Calculated properties

[DFT-r2SCAN] A15 GaMo3, (110) surface plane, Ga termination above Mo and, on the other side, Mo termination above Mo and Mo: mean surface energy = 2.86 J/m², mean tensile surface stress averaged over directions = 3.7 N/m
[DFT-r2SCAN] Nb6SbTe [Pm-3], (100) surface plane, half a plane of Nb termination above Nb2Sb and, on the other side, half a plane of Nb termination above Nb2Te: mean surface energy = 2.08 J/m², mean tensile surface stress averaged over directions = 2.0 N/m
[DFT-r2SCAN] Fe2LaSi2 [I4/mmm], (001) surface plane, Si termination above 2 Fe and, on the other side, La termination above Si: mean surface energy = 1.50 J/m², mean tensile surface stress averaged over directions = 0.2 N/m
[DFT-r2SCAN] BaMn3O6 [C2/m], (100) surface, ending in Ba0.5MnO (out of BaMnO) over 2 O, BaMnO and 2 O and, on the other side, ending in 0.5 Ba (out of BaMnO) over 2 O: mean surface energy = 0.98 J/m², mean tensile surface stress averaged over directions = -0.3 N/m
[DFT-r2SCAN] Cr2MgSe4 [Fd-3m], (100) surface plane, half a plane of Mg termination above 2 Se: mean surface energy = 0.63 J/m², filled surface states above valence top = 0.45 eV, empty surface states below conduction bottom = 0.15 eV, mean tensile surface stress averaged over directions = 0.8 N/m
[DFT-r2SCAN] GaV4C3 [P6_3/mmc], (0001) surface plane, V termination above C and, on the other side, Ga termination above V: mean surface energy = 2.47 J/m², mean tensile surface stress averaged over directions = 1.6 N/m
[DFT-r2SCAN] cubic Al3Zr, (110) surface plane, ZrAl termination above 2 Al and, on the other side, 2 Al termination above ZrAl: mean surface energy = 1.58 J/m², mean tensile surface stress averaged over directions = 1.8 N/m
[DFT-r2SCAN] MnAgS2 [C2/m], (001) surface plane, S termination above Mn and, on the other side, Ag termination above S: mean surface energy = 0.76 J/m², mean tensile surface stress averaged over directions = 1.3 N/m
[DFT-r2SCAN] Y4RhAl [F-43m], (100) surface, ending in 4 Y over Y and, on the other side, ending in Y over 2 Y: mean surface energy = 1.30 J/m², mean tensile surface stress averaged over directions = 1.6 N/m
[r²SCAN+rVV10] In4HgTe2Se [P2/m], (001) surface plane, HgTe termination above 2 In and, on the other side, 2 In termination above TeSe: mean surface energy = 0.50 J/m², mean tensile surface stress averaged over directions = 0.4 N/m
[DFT-r2SCAN] ZnSc3O [Pm-3m], (110) surface plane, ScZnO termination above 2 Sc and, on the other side, 2 Sc termination above ScZnO: mean surface energy = 1.75 J/m², mean tensile surface stress averaged over directions = 1.5 N/m
[DFT-r2SCAN] antiperovskite AlSc3C [Pm-3m], (100) surface plane, Sc2C termination above ScAl and, on the other side, ScAl termination above Sc2C: mean surface energy = 1.57 J/m², mean tensile surface stress averaged over directions = 0.7 N/m
[DFT-r2SCAN] Zn2CaBa3 [P4mm], (101) surface plane, Zn termination above Ba and, on the other side, Zn termination above BaCa: mean surface energy = 0.53 J/m², mean tensile surface stress averaged over directions = 0.1 N/m
[DFT-r2SCAN] Fe3MnSi8 [P4/mmm], (001) surface plane, Si termination above Mn and, on the other side, Si termination above Fe, Si, Si, Fe, Si, Si and Fe: mean surface energy = 2.09 J/m², mean tensile surface stress averaged over directions = 2.7 N/m
[DFT-r2SCAN] Pd2Ca2Si [Fdd2], (010) surface plane, half a plane of Ca termination above Si and, on the other side, half a plane of Ca termination above 2 Pd: mean surface energy = 1.17 J/m², mean tensile surface stress averaged over directions = 1.1 N/m
[DFT-r2SCAN] CoMn3 [I4/mmm], (101) surface plane, Mn termination above Co, Mn and Co and, on the other side, Mn termination above Mn, Mn, Mn and Co: mean surface energy = 2.16 J/m², mean tensile surface stress averaged over directions = 1.5 N/m